Formula & Space group & Method & Average volume per atom [Å3/atom] \\
\hline
FrLiAt$_2$ & P4/nmm, No. 129 & r2SCAN+rVV10 & 44.8 \\
BaMgCu$_2$ & R$\bar{3}$m, No. 166 & r2SCAN meta-GGA & 24.8 \\